DFT results

Crystal; Space group; System; Method; Result
MgZrIrIn; F-43m; Ge on In's site, in the growth that favours it most; r2SCAN with HSE06 band edges; "energy of formation for net charge +1 with the electron chemical potential at the VBM 0.34 eV; energy of formation for net charge 0 with the electron chemical potential at the VBM 1.44 eV"
RuAu₃Al₄; P4/mmm, tetragonal; same cell size and shape as RuPt₃Al₄; optPBE-vdW; DOS within ~0.2 eV of EF 0.389 states/eV per atom
L12 NbZn₃ (311); Pm3̄m, cubic; -; PBEsol; specific surface energy 2.23 J/m²
AlVMoO6; P42nm; -; r2SCAN+U; "mean vibrational wavenumber of the Al sublattice 389 cm-1; mean vibrational wavenumber of the V sublattice 285 cm-1; mean vibrational wavenumber of the Mo sublattice 236 cm-1; mean vibrational wavenumber of the O sublattice 470 cm-1"